According to DFT (PBE), ErMn$_{12}$C$_6$ [No. 166] has a cell volume V (hexagonal axes) of 558.6 Å³ and a number of atoms in the cell of 57.
According to r2SCAN+U, NaLi2Ni2O4 [C2/m] has a cell volume V of 373.3 Å³ and a number of formula units Z of 4.
At the SevenNet-l3i5 (machine-learned potential) level, TiF$_2$ [No. 225] shows a cell volume V (12 atoms) of 139.7 Å³.
At the r2SCAN+rVV10 level, NaBiGeTe3 [P3m1] shows a cell volume V (6 atoms) of 182.6 Å³.
At the DFT (PBE) level, Na4H3Cl [Pm-3m] shows a cell volume V of 142.6 Å³ and a number of atoms in the cell of 8.
At the r2SCAN meta-GGA level, TaV$_3$C$_4$ [No. 221] shows a cell volume V (Z = 1) of 76.94 Å³.
At the r2SCAN+rVV10 level, BaSrAs2 [P63/mmc] shows a cell volume V of 267.4 Å³ and a number of atoms in the cell of 8.
At the PET-OMAD-S (machine-learned potential) level, Ti$_3$MoGa$_2$ [No. 65] shows a cell volume V (Z = 2) of 182.8 Å³.
At the r2SCAN meta-GGA level, Cu$_5$Si$_2$S$_7$ [No. 9] shows a cell volume V of 977.2 Å³, a number of formula units Z of 4 and a volume per atom of 17.45 Å³.
At the SevenNet-l3i5 (machine-learned potential) level, Ag$_2$Sn$_2$Si$_3$GeTe$_8$ [No. 12] shows a cell volume V of 866.8 Å³ and a number of formula units Z of 2.
At the r2SCAN+rVV10 level, InGaS3 [Cmc21] shows a cell volume V (Z = 4) of 445.8 Å³ and a volume per atom of 22.29 Å³.
At the r2SCAN+rVV10 level, Zn$_3$O$_2$Te [No. 1] shows a cell volume V (Z = 12) of 1231 Å³.
According to SevenNet-0 (machine-learned potential), Mn$_3$Ir [No. 194] has a cell volume V (8 atoms) of 94.17 Å³.
According to r2SCAN meta-GGA, CuInO$_2$ [No. 12] has a cell volume V of 110.1 Å³ and a number of atoms in the cell of 8.
At the DFT (PBEsol) level, Sr$_2$TaTiO$_6$ [No. 225] shows a cell volume V (40 atoms) of 498.2 Å³.
At the r2SCAN meta-GGA level, ZnBe2N2 [I4/mmm] shows a cell volume V (10 atoms) of 100.6 Å³.
At the EAM (force field) level, Ag$_8$Al [No. 139] shows a cell volume V (18 atoms) of 305.8 Å³ and a volume per atom of 16.99 Å³.
At the MACE-MPA-0+D3(BJ) (machine-learned potential) level, BiSbSTe$_2$ [No. 160] shows a cell volume V (hexagonal axes) of 451.0 Å³ and a number of formula units Z of 3.
According to PET-MAD-S 1.6 (machine-learned potential), AlIn [No. 123] has a cell volume V of 41.58 Å³ and a number of atoms in the cell of 2.
According to DFT-LDA, 1:2 ordered perovskite Ba$_3$CaTa$_2$O$_9$ has a cell volume V (Z = 1) of 211.1 Å³.
At the r2SCAN meta-GGA level, SnPbSe$_2$ [No. 129] shows a cell volume V (8 atoms) of 225.9 Å³ and a volume per atom of 28.24 Å³.
According to r2SCAN+rVV10, MgPtIn [No. 62] has a cell volume V (Z = 4) of 222.5 Å³.
According to r2SCAN+rVV10, La$_6$PtAs$_2$S$_3$ [No. 12] has a cell volume V of 650.9 Å³ and a number of atoms in the cell of 24.
At the MACE-MPA-0+D3(BJ) (machine-learned potential) level, ZrTi$_2$Sn$_2$S$_{10}$ [No. 12] shows a cell volume V (Z = 2) of 623.8 Å³ and a volume per atom of 20.79 Å³.